{"compound": "Sr3P14", "space_group": "No. 14", "method": "r²SCAN", "wavenumber of the most intense infrared band [cm⁻¹]": 115, "infrared intensity IIR of the strongest IR-active phonon [km/mol]": 277, "summed IR intensity ΣI_IR [km/mol]": 1824, "highest LO frequency of the IR-active modes [cm⁻¹]": 471}
{"compound": "TiMoTe3F", "space_group": "P3m1", "method": "r²SCAN+rVV10 and HSE06", "wavenumber of the most intense infrared band [cm⁻¹]": 376, "infrared intensity IIR of the strongest IR-active phonon [km/mol]": 377, "summed IR intensity ΣI_IR [km/mol]": 1032, "highest LO frequency of the IR-active modes [cm⁻¹]": 406}
{"compound": "WTi2CaO8", "space_group": "No. 12", "method": "r²SCAN", "wavenumber of the most intense infrared band [cm⁻¹]": 181, "infrared intensity IIR of the strongest IR-active phonon [km/mol]": 3809, "summed IR intensity ΣI_IR [km/mol]": 24170, "highest LO frequency of the IR-active modes [cm⁻¹]": 854}
{"compound": "Sc2AlCrO6", "space_group": "R3", "method": "r²SCAN+U and HSE06", "wavenumber of the most intense infrared band [cm⁻¹]": 453, "infrared intensity IIR of the strongest IR-active phonon [km/mol]": 2958, "summed IR intensity ΣI_IR [km/mol]": 9990, "highest LO frequency of the IR-active modes [cm⁻¹]": 785}
{"compound": "TiPtO4", "space_group": "No. 109", "method": "r²SCAN", "wavenumber of the most intense infrared band [cm⁻¹]": 482, "infrared intensity IIR of the strongest IR-active phonon [km/mol]": 1905, "summed IR intensity ΣI_IR [km/mol]": 8202, "highest LO frequency of the IR-active modes [cm⁻¹]": 779}
{"compound": "SrGeOS2", "space_group": "No. 19", "method": "r²SCAN", "wavenumber of the most intense infrared band [cm⁻¹]": 744, "infrared intensity IIR of the strongest IR-active phonon [km/mol]": 409, "summed IR intensity ΣI_IR [km/mol]": 2229, "highest LO frequency of the IR-active modes [cm⁻¹]": 834}
{"compound": "La3Si6N11", "space_group": "No. 100", "method": "r²SCAN", "wavenumber of the most intense infrared band [cm⁻¹]": 828, "infrared intensity IIR of the strongest IR-active phonon [km/mol]": 4738, "summed IR intensity ΣI_IR [km/mol]": 27216, "highest LO frequency of the IR-active modes [cm⁻¹]": 1163}
{"compound": "Zn2SiO4", "space_group": "No. 61", "method": "r²SCAN", "wavenumber of the most intense infrared band [cm⁻¹]": 903, "infrared intensity IIR of the strongest IR-active phonon [km/mol]": 775, "summed IR intensity ΣI_IR [km/mol]": 4121, "highest LO frequency of the IR-active modes [cm⁻¹]": 1005}
{"compound": "TaFeMn2O6", "space_group": "No. 146", "method": "r²SCAN+U and HSE06", "wavenumber of the most intense infrared band [cm⁻¹]": 343, "infrared intensity IIR of the strongest IR-active phonon [km/mol]": 3179, "summed IR intensity ΣI_IR [km/mol]": 11274, "highest LO frequency of the IR-active modes [cm⁻¹]": 789}
{"compound": "SnBa4P4", "space_group": "No. 137", "method": "r²SCAN+rVV10 and r²SCAN", "wavenumber of the most intense infrared band [cm⁻¹]": 289, "infrared intensity IIR of the strongest IR-active phonon [km/mol]": 1398, "summed IR intensity ΣI_IR [km/mol]": 4827, "highest LO frequency of the IR-active modes [cm⁻¹]": 327}
{"compound": "HgIn2S4", "space_group": "Fd-3m", "method": "r²SCAN", "wavenumber of the most intense infrared band [cm⁻¹]": 209, "infrared intensity IIR of the strongest IR-active phonon [km/mol]": 2529, "summed IR intensity ΣI_IR [km/mol]": 3252, "highest LO frequency of the IR-active modes [cm⁻¹]": 316}
{"compound": "VP2O6", "space_group": "No. 15", "method": "r²SCAN+U and HSE06", "wavenumber of the most intense infrared band [cm⁻¹]": 882, "infrared intensity IIR of the strongest IR-active phonon [km/mol]": 1503, "summed IR intensity ΣI_IR [km/mol]": 6865, "highest LO frequency of the IR-active modes [cm⁻¹]": 1355}
{"compound": "Li2B2O8H4", "space_group": "No. 14", "method": "r²SCAN+rVV10 and r²SCAN", "wavenumber of the most intense infrared band [cm⁻¹]": 3434, "infrared intensity IIR of the strongest IR-active phonon [km/mol]": 3842, "summed IR intensity ΣI_IR [km/mol]": 11638, "highest LO frequency of the IR-active modes [cm⁻¹]": 3593}
{"compound": "Zn5Se4S", "space_group": "R3m", "method": "r²SCAN", "wavenumber of the most intense infrared band [cm⁻¹]": 210, "infrared intensity IIR of the strongest IR-active phonon [km/mol]": 588, "summed IR intensity ΣI_IR [km/mol]": 1967, "highest LO frequency of the IR-active modes [cm⁻¹]": 328}
{"compound": "EuLi2GeS4", "space_group": "No. 121", "method": "r²SCAN and HSE06", "wavenumber of the most intense infrared band [cm⁻¹]": 381, "infrared intensity IIR of the strongest IR-active phonon [km/mol]": 1595, "summed IR intensity ΣI_IR [km/mol]": 2766, "highest LO frequency of the IR-active modes [cm⁻¹]": 452}
{"compound": "cubic CrLaO3", "method": "r²SCAN+U and HSE06", "wavenumber of the most intense infrared band [cm⁻¹]": 641, "infrared intensity IIR of the strongest IR-active phonon [km/mol]": 2350, "summed IR intensity ΣI_IR [km/mol]": 5299, "highest LO frequency of the IR-active modes [cm⁻¹]": 776}